Simulation summary

formula & theory & remark & result \\
\hline
GaSb grown in a hydrogen ambient (10^−3 bar, 520 °C, anion share 0) with Ge at a doping level of 10^19.1 cm⁻³ and given a post-growth anneal at 350 °C & VASP (PBEsol with hybrid band edges) & - & log10 of the hole concentration in cm⁻³ 19.11; log₁₀ of the solubility C$_{sol}$ in cm⁻³ 20.27; solute supersaturation Δμ -0.430 eV \\
crystal of MoSe$_{2}$ grown at anion share 0.65 and a temperature of 1100 °C, with niobium doping of 10^17.6 per cm³ & VASP (PBEsol) & - & log10 of the hole concentration in cm⁻³ 17.42; E$_{A}$ − E$_{V}$ 0.0840 eV; log₁₀ of the solubility C$_{sol}$ in cm⁻³ 21.17; solute supersaturation Δμ -1.55 eV \\
B-doped diamond (C) with a dopant concentration of 10^19 cm⁻³, annealed at 600 °C after growth at 1100 °C and a hydrogen pressure of 10^−1 bar & VASP (PBEsol) & hydrogen from H2 or its compound with the anion, whichever gives it the lower chemical potential & log10 of the hole concentration in cm⁻³ 17.73; solute supersaturation Δμ -0.200 eV \\
crystal of SnSe grown at anion share 1 and a temperature of 300 °C, with sodium doping of 10^18.6 per cm³ & VASP (PBEsol with hybrid band edges) & - & log10 of the hole concentration in cm⁻³ 18.61; E$_{A}$ − E$_{V}$ 0.00163 eV; log₁₀ of the solubility C$_{sol}$ in cm⁻³ 19.42; solute supersaturation Δμ -0.195 eV \\
WS2 with 20% MoS2, doped with 10^16.8 cm⁻³ Ta, grown at 1100 °C with anion share 0.6 and 10^−4 bar of hydrogen, annealed at 675 °C & VASP (PBEsol with hybrid band edges) & hydrogen from H2 or its compound with the anion, whichever gives it the lower chemical potential & log10 of the hole concentration in cm⁻³ 16.09; solute supersaturation Δμ -1.76 eV \\
crystal of SnS grown at anion share 1 and a temperature of 420 °C, with sodium doping of 10^19.45 per cm³ & HSE (33% exact exchange) defect energies in mass action & - & log10 of the hole concentration in cm⁻³ 19.45; log10 of the compensating charge density in cm⁻³ 14.76; log₁₀ of the solubility C$_{sol}$ in cm⁻³ 19.52; solute supersaturation Δμ -0.0212 eV \\
crystal of ZnSe grown at anion share 1 and a temperature of 700 °C, with lithium doping of 10^15.9 per cm³ & our DFT code (r2SCAN) & - & log10 of the hole concentration in cm⁻³ 17.02; E$_{A}$ − E$_{V}$ 0.0820 eV; log10 of the compensating charge density in cm⁻³ 13.11; solute supersaturation Δμ -1.21 eV \\
SnSe, doped with 10^19.68 cm⁻³ Tl, grown at 500 °C with anion share 1 & VASP (PBEsol) & - & log10 of the hole concentration in cm⁻³ 20.15; E$_{A}$ − E$_{V}$ 0.00121 eV; log10 of the compensating charge density in cm⁻³ 13.58; solute supersaturation Δμ -0.465 eV \\
ZnTe with 10% CdTe, doped with 10^17.05 cm⁻³ P, grown at 750 °C with anion share 0 and 10^0 bar of hydrogen, annealed at 400 °C & our DFT code (r2SCAN) & - & log10 of the hole concentration in cm⁻³ 17.13; E$_{A}$ − E$_{V}$ 0.0452 eV; solute supersaturation Δμ -1.18 eV \\
ZnTe grown in a hydrogen ambient (10^0 bar, 1000 °C, anion share 0.25) with As at a doping level of 10^19.43 cm⁻³ and given a post-growth anneal at 700 °C & VASP (PBEsol with hybrid band edges) & - & log10 of the hole concentration in cm⁻³ 19.40; log10 of the compensating charge density in cm⁻³ 18.2; solute supersaturation Δμ -0.0569 eV \\
MoS2, doped with 10^19.5 cm⁻³ Nb, grown at 700 °C with anion share 0.7 & VASP (PBEsol) & - & log10 of the hole concentration in cm⁻³ 19.04; solute supersaturation Δμ -0.584 eV \\
crystal of ZnTe grown at anion share 1 and a temperature of 575 °C, with lithium doping of 10^16.05 per cm³ & VASP (PBEsol with hybrid band edges) & - & log10 of the hole concentration in cm⁻³ 16.37; E$_{A}$ − E$_{V}$ 0.0447 eV; log10 of the compensating charge density in cm⁻³ 13.48; solute supersaturation Δμ -0.755 eV \\
crystal of WS$_{2}$ grown at anion share 0.7 and a temperature of 1100 °C, with niobium doping of 10^20.6 per cm³ & VASP (PBEsol with hybrid band edges) & - & log10 of the hole concentration in cm⁻³ 20.60; solute supersaturation Δμ 0.112 eV \\
Mg-doped (10^17.9 cm⁻³) GaAs alloyed with 40% GaP and grown at 1000 °C with an anion share of 0.7 & VASP (PBEsol with hybrid band edges) & - & log10 of the hole concentration in cm⁻³ 17.82; E$_{A}$ − E$_{V}$ 0.0279 eV; solute supersaturation Δμ -0.516 eV \\
10^20.65 cm⁻³ Mg-doped CuGaO$_{2}$ from growth at 1100 °C, Cu share 1 and anion share 0.8 & our DFT code (r2SCAN) & - & log10 of the hole concentration in cm⁻³ 20.27; log10 of the compensating charge density in cm⁻³ 15.92; solute supersaturation Δμ -0.544 eV \\
crystal of WSe$_{2}$ grown at anion share 0.7 and a temperature of 1100 °C, with tantalum doping of 10^20.51 per cm³ & our DFT code (r2SCAN) & - & log10 of the hole concentration in cm⁻³ 20.51; E$_{A}$ − E$_{V}$ 0.0911 eV; log₁₀ of the solubility C$_{sol}$ in cm⁻³ 21.02; solute supersaturation Δμ -0.341 eV \\
Si, doped with 10^18.6 cm⁻³ B, grown at 900 °C & VASP (PBEsol with hybrid band edges) & - & log10 of the hole concentration in cm⁻³ 18.60; log₁₀ of the solubility C$_{sol}$ in cm⁻³ 19.36; solute supersaturation Δμ -0.293 eV \\
InAs–GaAs alloy (47% GaAs) doped with Mg to 10^16.1 cm⁻³, grown at 500 °C, anion share 0.2 and a hydrogen partial pressure of 10^−1 bar, with a post-growth anneal at 400 °C & VASP (PBEsol) & - & log10 of the hole concentration in cm⁻³ 18.05; E$_{A}$ − E$_{V}$ 0.0173 eV; solute supersaturation Δμ -0.491 eV \\
GaAs, doped with 10^17.4 cm⁻³ Be, grown at 600 °C with anion share 0.5 & our DFT code (r2SCAN) & - & log10 of the hole concentration in cm⁻³ 17.36; solute supersaturation Δμ -1.07 eV \\
Ge with 10% Si, doped with 10^18 cm⁻³ Ga, grown at 900 °C & VASP (PBEsol) & - & log10 of the hole concentration in cm⁻³ 18.89 \\
crystal of InP grown at anion share 0.93 and a temperature of 1000 °C, with beryllium doping of 10^16.5 per cm³ & HSE (33% exact exchange) defect energies in mass action & - & log10 of the hole concentration in cm⁻³ 16.49; log10 of the compensating charge density in cm⁻³ 14.69; solute supersaturation Δμ -0.157 eV \\
AlSb with 30% GaSb, doped with 10^20.35 cm⁻³ Zn, grown at 700 °C with anion share 1 and 10^−3 bar of hydrogen, annealed at 350 °C & VASP (PBEsol with hybrid band edges) & - & log10 of the hole concentration in cm⁻³ 20.19; E$_{A}$ − E$_{V}$ 0.0267 eV; log10 of the compensating charge density in cm⁻³ 19.48; solute supersaturation Δμ 0.0696 eV \\
10^17.5 cm⁻³ Mg-doped CuAlO$_{2}$ from growth at 890 °C, Cu share 1 and anion share 0.8 & our DFT code (r2SCAN) & - & log10 of the hole concentration in cm⁻³ 18.72; log10 of the compensating charge density in cm⁻³ 12.62; solute supersaturation Δμ -1.26 eV \\
WS$_{2}$–MoS$_{2}$ alloy (30% MoS$_{2}$) with niobium and fluorine doping levels of 10^20.7 and 10^18 cm⁻³, respectively, grown at 900 °C (anion share 1, hydrogen pressure 10^−4 bar) and post-annealed at 550 °C & VASP (PBEsol with hybrid band edges) & hydrogen from H2 or its compound with the anion, whichever gives it the lower chemical potential & log10 of the hole concentration in cm⁻³ 20.70; solute supersaturation Δμ 0.301 eV \\